{"compound": "Nb3V8W", "space_group": "P3m1", "method": "r²SCAN", "DOS(EF) (with SOC) [per eV per atom]": 0.62, "cohesive energy including spin-orbit coupling [eV atom⁻¹]": 5.37}
{"compound": "TiRuO4", "space_group": "Cmmm", "method": "r²SCAN", "electric field gradient Vzz at Ti [×10²¹ V/m²]": 3.28, "η of the EFG at Ti": 0.39, "magnitude of the Ti quadrupole coupling constant [MHz]": 19.6, "highest ν_NQR(Ti) [MHz]": 4.14, "electric field gradient Vzz at Ru [×10²¹ V/m²]": 20.2, "η of the EFG at Ru": 0.06}
{"compound": "Ag6InF12", "space_group": "R-3", "method": "r²SCAN", "average Bader volume of Ag [Å³]": 17.4, "average Bader volume of In [Å³]": 11.2, "average Bader volume of F [Å³]": 13.8}
{"compound": "Sr2MgAsP", "space_group": "Cmc2_1", "method": "HSE06 + spin-orbit coupling", "ratio of a-axis electrical conductivity to relaxation time at 900 K without doping [×10¹⁸ per Ω m s]": 0.00017, "intrinsic b-axis conductivity per unit relaxation time (σb/τ) at T = 900 K [×10¹⁸ per Ω m s]": 3.1e-05, "undoped electrical conductivity over relaxation time along the c axis at 900 K [×10¹⁸ per Ω m s]": 5.4e-05}